DFT results

rVV10 predicts that C17H13F3O5S [P-1] (at 0.5 GPa) (remark: doubtful) has an a-axis length of 8.059 Å.
r2SCAN+rVV10 predicts that Bi2CuPtBa [P21/m, No. 11] has a shear modulus μ of 23.7 GPa, a Young modulus of 63.8 GPa, a Poisson's ratio (μ) of 0.35, a ρ_calc of 10.6 g/cm3 and a bulk modulus of elasticity of 69.4 GPa.
r2SCAN predicts that Sn2AlNi9 [P4/mmm, No. 123] has a total DOS at the Fermi energy calculated with SOC of 0.49 per eV per atom.
r2SCAN predicts that In4NiCa (010) [Cmcm, No. 63] (terminated by a half-occupied layer of In, with In beneath) has an E_vac − E_F of 4.08 eV.